r2SCAN gives PtSn4-type IrSn4 ((010) in-plane biaxial strain of -2.4%) a unit cell dimension a of 6.198 Å, a length of lattice vector b of 11.83 Å, a c-axis length of 6.152 Å, a volumetric mass density of 9.822 g/cc, an average nearest-neighbor distance of 2.741 Å and a min. Ir–1NN distance of 2.741 Å.

r2SCAN+U gives NaNiPdO4 (Imma) a magnetization of 0.15 T.

r2SCAN gives Pr3Tl5 (Cmcm) a ratio of absorption cross-section to particle volume for a small sphere suspended in water at wavelengths of 400 to 700 nm of 14 μm²/μm³ and a ratio of absorption cross-section to particle volume for a small sphere suspended in water at wavelengths of 700 to 1350 nm of 4.8 μm²/μm³.

r2SCAN gives GaBr2I (P63/mmc) a volume of 40.5 Å³/atom.

r2SCAN gives the (100) surface of Sr8InSn7O24 (P-1) a specific surface energy of 1.21 J m-2.

r2SCAN gives CdGd3O (R-3m) a volume of 22.6 Å³/atom.

r2SCAN+rVV10 gives Cs4SnSe4 (P-43n) a volume of 42.2 Å³/atom.

r2SCAN with HSE06 band edges gives a K_Ba center in Ba(BF4)2 (C2/m) (remark: further charges may be stable) a trap level Et − Ev (0/−) of 2.85 eV and a trap depth Ec − Et (0/−) of 7.78 eV.